Simulation summary

[r2SCAN+rVV10] Al₂MnTe₄ in P4̄2m: mean energy of the filled tellurium 5p states measured from the valence band edge = -2.49 eV
[r2SCAN+rVV10] BaNpRb₂S₄ in P2/m: mean energy of the filled neptunium 5f states measured from the valence band edge = -0.96 eV, electron occupation of the 3p subshell per sulfur atom = 5.0, mean energy of the filled sulfur 3p states measured from the valence band edge = -1.78 eV